According to DFT-r2SCAN, tetragonal ZrTaZn₆ (No. 123) has a cell volume V (8 atoms) of 124.1 Å³ and a volume per atom of 15.51 Å³.
At the PET-OMAD-S+D3(BJ) (machine-learned potential) level, monoclinic Mg₂SeBr₂ (No. 12) shows a cell volume V (Z = 2) of 225.9 Å³.
According to DFT-r2SCAN, orthorhombic Pd₅Ga₃ (No. 55) has a cell volume V (16 atoms) of 233.0 Å³.
According to DFT-PBEsol, tetragonal Mn₂AuZn (No. 123) has a cell volume V (Z = 1) of 56.91 Å³ and a volume per atom of 14.23 Å³.
According to r²SCAN+U, spinel ferrous chromite has a cell volume V (56 atoms) of 592.5 Å³ and a volume per atom of 10.58 Å³.
According to vdW-DF2, hexagonal Mg₇Tl (No. 187) has a cell volume V (Z = 1) of 191.1 Å³ and a volume per atom of 23.89 Å³.
At the DFT-PBE level, orthorhombic NbReB (No. 69) shows a cell volume V of 301.3 Å³ and a number of formula units Z of 8.
According to DFT-r2SCAN, tetragonal NiPd₂Au (No. 123) has a cell volume V of 58.76 Å³ and a number of formula units Z of 1.
According to DFT-r2SCAN, Ca2IrAuC (P4/mmm) has a cell volume V (5 atoms) of 99.90 Å³ and a volume per atom of 19.98 Å³.
According to DFT-PBEsol, tetragonal Mg₂In (No. 139) has a cell volume V (6 atoms) of 135.6 Å³ and a volume per atom of 22.60 Å³.
According to r²SCAN+rVV10, monoclinic AgAl₅ (No. 12) has a cell volume V of 194.3 Å³ and a number of formula units Z of 2.
At the r²SCAN+U level, manganese(II) metasilicate clinopyroxene shows a cell volume V of 460.4 Å³ and a number of atoms in the cell of 40.
At the DFT-r2SCAN level, rhombohedral Ir₃Te₆I₂ (No. 148) shows a cell volume V (hexagonal axes) of 863.3 Å³ and a number of atoms in the cell of 33.
At the r²SCAN+rVV10 level, orthorhombic Hf₂ZrCrN₄ (No. 47) shows a cell volume V (Z = 1) of 88.93 Å³ and a volume per atom of 11.12 Å³.
According to PET-OMAD-S (machine-learned potential), monoclinic Zn₂Si₂As₃P (No. 5) has a cell volume V of 330.7 Å³ and a number of atoms in the cell of 16.
At the DFT-PBEsol level, B7NSb6 (I-4m2) shows a cell volume V (Z = 2) of 450.3 Å³ and a volume per atom of 16.08 Å³.